{"formula": "CdSe", "sg": "P63/mmc", "xc": "DFT-r2SCAN", "unit cell volume [Å³]": 93.40, "number of formula units Z": 2}
{"formula": "Zn2Pb4MgTe7", "sg": "Imm2, orthorhombic", "xc": "DFT-PBEsol", "unit cell volume (28 atoms) [Å³]": 1066}
{"formula": "Sc4Ta3C7", "sg": "R-3m", "xc": "DFT-r2SCAN", "unit cell volume (hexagonal axes, 42 atoms) [Å³]": 497.3}
{"formula": "Ir5Sc2Si2B", "sg": "P4/mbm, tetragonal", "xc": "DFT-r2SCAN", "cell volume [Å³]": 286.8, "number of formula units Z": 2}
{"formula": "ZnCdSSe", "sg": "P3m1, trigonal", "xc": "MACE-MPA-0 (machine-learned potential)", "unit cell volume [Å³]": 99.48, "number of formula units Z": 1}
{"formula": "ZrHf3Se7Te", "sg": "Cm, monoclinic", "xc": "PBE+D3(BJ)", "conventional cell volume (24 atoms) [Å³]": 597.1, "volume per atom [Å³]": 24.88}
{"formula": "PdAs2S4", "sg": "P21/c", "xc": "r2SCAN+rVV10", "cell volume V (Z = 2) [Å³]": 320.7}
{"formula": "CdK3B5O10", "sg": "P2_1/c, monoclinic", "xc": "r2SCAN+D4", "volume of the conventional unit cell [Å³]": 1009, "number of atoms in the cell": 76}
{"formula": "CdSc2S4 thiospinel", "xc": "MACE-MPA-0 (machine-learned potential)", "unit cell volume [Å³]": 1279, "number of formula units Z": 8}
{"formula": "Ni6As2P", "sg": "P-6, hexagonal", "xc": "MACE-MPA-0 (machine-learned potential)", "unit cell volume (9 atoms) [Å³]": 109.7}
{"formula": "ZnRh3", "sg": "Pm-3m, cubic", "xc": "HSEsol+SOC", "conventional cell volume (4 atoms) [Å³]": 52.85}
{"formula": "Sn4NaS8", "sg": "C2/m, monoclinic", "xc": "r2SCAN+rVV10", "unit-cell volume [Å³]": 634.7, "number of formula units Z": 2}